DFT results

Within r2SCAN, Sr2Cu4Al5 (space group No. 69) is found to have a C_abs/V of a small sphere in water (400–700 nm) of 18 μm²/μm³ and a C_abs/V of a small sphere in water (700–1350 nm) of 5.4 μm²/μm³.